Calculated properties

TcAs4 (P-1), (001) surface / DFT-r2SCAN / work function: 5.1 eV
La2MgCoAl (P4/mmm) / DFT-r2SCAN / interband ε2 (0.5 eV): 73 / interband ε2 (0.75 eV): 60 / interband ε2 (1 eV): 39 / interband ε2 (1.25 eV): 36 / interband ε2 (1.5 eV): 25 / interband ε2 (2 eV): 14
Sc3AsTe(001) (P21/m), top layer Sc, then Te / DFT-r2SCAN / surface energy: 0.8 J/m²
Al5CuPdSr (Imm2) / DFT-r2SCAN / colour CIELAB (L*): 82 / colour CIELAB (a*): -4 / colour CIELAB (b*): -2 / colour CIELAB (C*): 4
glaserite-type V2TmK3O8 / DFT-r2SCAN / strongest infrared line: 763 cm-1 / strongest infrared line's intensity: 6146 km/mol / total infrared intensity: 10784 km/mol / highest polar longitudinal frequency: 1011 cm-1
LaRh2B2N (I4/mmm) / DFT-r2SCAN / mean interband ε2 from 800 to 2500 nm: 5.6
Na2PdO3 (C2/m) / DFT-r2SCAN / mean electron mass: 1.40 electron masses
La2Pd3Si5 (Ibam) / DFT-r2SCAN / mean interband ε2 from 800 to 2500 nm: 35
Ag2RhIn (P4/mmm) / DFT-r2SCAN / states at the Fermi level: 0.22 per eV per atom
tetragonal CuGaSe2 (110)/orthorhombic LaGaO3 (100) heterojunction / r2SCAN+rVV10 with HSE06 band edges / valence offset (film less substrate): 3.23 eV / conduction offset (film less substrate): -0.908 eV
CrPaSb2O8 (Cmmm) / r2SCAN+U / nearest neighbours (Cr–O): 2.04 Å / nearest neighbours (Sb–O): 2.08 Å / nearest neighbours (Pa–O): 2.17 Å
InBiS3 (Pnma) / r2SCAN+rVV10 / shear modulus: 20.3 GPa / Young's modulus: 52.6 GPa / Poisson ratio: 0.30 / density: 5.84 g/cm³ / hydrostatic bulk modulus: 43.1 GPa / universal anisotropy index: 0.69